First-principles data

amorphous (Ta2O5)0.55(TiO2)0.357(BaO)0.093 was studied in r2SCAN+rVV10 (remark: a learned potential made the glass), where its density ρ equals 6.73 g/cm3.

amorphous Si74Al26 oxynitride with 37% N was studied in r2SCAN+rVV10 (remark: a learned potential made the glass), where its density ρ equals 2.85 g/cm3.

CuBaF6 [R-3m] was studied in r²SCAN, where its density ρ equals 4.73 g/cm3.

gadolinium ditelluride [P4/nmm] was studied in r²SCAN, where its density ρ equals 7.67 g/cm3, its formation energy ΔEcp relative to the most competing phases equals 29 meV atom⁻¹, its cohesion energy equals 4.22 eV atom⁻¹ and its Fermi-level density of states equals 0.20 per eV per atom.